Q: What does PBEsol give for WS2O [P6/mmm]?
A: The unit cell volume is 271.2 Å³, the number of atoms in the cell is 12 and the volume per atom is 22.60 Å³.

Task: estimate the SOGGA result for SrSnN2 [I-42d].
Answer: unit cell volume (16 atoms) 265.1 Å³ and volume per atom 16.57 Å³

Q: What does r2SCAN give for VGe2 [I4/mmm, no. 139]?
A: The unit cell volume (Z = 2) is 86.86 Å³.

Task: estimate the optB86b-vdW result for body-centered cubic SF6.
Answer: unit cell volume (Z = 2) 197.5 Å³

Task: estimate the r2SCAN result for AuNiB [Cmcm, no. 63].
Answer: unit cell volume (156 atoms) 1735 Å³

Task: estimate the vdW-DF3-opt2 result for InHg2CsSe4 [I222, no. 23].
Answer: unit cell volume (Z = 2) 532.9 Å³

Q: What does MACE-MPA-0 (machine-learned potential) give for Ta2HfSi2 [P4/mbm, no. 127]?
A: The unit cell volume is 161.7 Å³, the number of formula units Z is 2 and the volume per atom is 16.17 Å³.

Task: estimate the HSE06+D3 result for Na4SeS [P4/mmm, no. 123].
Answer: unit cell volume 136.7 Å³, number of formula units Z 1 and volume per atom 22.79 Å³